{"formula": "TiWC", "sg": "I41md", "xc": "DFT-r2SCAN", "formation energy per atom [eV atom⁻¹]": -0.48}